Calculated properties

With non-SCC DFTB+LJ (tight binding), we obtain for carbon (space group R-3m, #166) (remark: doubtful: it includes the strain energy of another functional's geometry) an energy relative to the P63/mmc structure of -0.35 meV/atom.